First-principles data

crystal & space group & case & theory & remark & result \\
\hline
diamond (C) & - & sulfur substitutional next to a carbon self-interstitial & DFT-HSE06 & the host may rearrange around S_C–C_i(0); the host may rearrange around S_C–C_i(-1) & acceptor ionization energy (-/0) 4.47 eV; (-/0) thermodynamic transition level below the conduction band edge 0.84 eV \\
AgCuIn2S4 & I-42m & In on Cu's site & DFT-HSE06 & further charges may be stable & (+/2+) thermodynamic transition level above the valence band edge 1.02 eV; (+/2+) thermodynamic transition level below the conduction band edge 0.06 eV; (0/+) thermodynamic transition level above the valence band edge 1.07 eV; donor ionization energy (0/+) 0.01 eV \\
tetragonal scheelite LuNbO₄ & - & magnesium on the lutetium site & DFT-HSE06 & - & (-/+) thermodynamic transition level above the valence band edge 1.18 eV; (-/+) thermodynamic transition level below the conduction band edge 4.17 eV \\
bixbyite In₂O₃ & - & zinc on the indium site next to an indium vacancy defect & PBE0 & the host may rearrange around Zn_In–v_In(+2); the host may rearrange around Zn_In–v_In(+1) & (+/2+) thermodynamic transition level above the valence band edge 0.81 eV \\
hexagonal La2O3 & P-3m1 & Sr on La's site next to a vacancy of O & PBE0 & - & (0/+) thermodynamic transition level above the valence band edge 4.24 eV; acceptor ionization energy (-/0) 4.73 eV; (3-/-) thermodynamic transition level above the valence band edge 5.58 eV \\
cubic Mg₃P₂ & Ia3̄ & sulfur on the phosphorus site, site 24d at 0.27 0 0.25 & r2SCAN with HSE06 band edges & - & (0/+) thermodynamic transition level above the valence band edge 2.20 eV; donor ionization energy (0/+) 0.04 eV \\
cubic BaF2 & Fm-3m & Sc on Ba's site & DFT-HSE06 & - & (0/+) thermodynamic transition level above the valence band edge 7.64 eV; donor ionization energy (0/+) 1.12 eV; acceptor ionization energy (-/0) 8.02 eV; (-/0) thermodynamic transition level below the conduction band edge 0.75 eV; (2-/-) thermodynamic transition level above the valence band edge 8.68 eV; (2-/-) thermodynamic transition level below the conduction band edge 0.09 eV \\
triclinic ordered Hf₀.₇₅Zr₀.₂₅O₂ & P1 & aluminum on the zirconium site & r2SCAN with HSE06 band edges & further charges may be stable & (-/+) thermodynamic transition level above the valence band edge 1.12 eV; (-/+) thermodynamic transition level below the conduction band edge 4.66 eV \\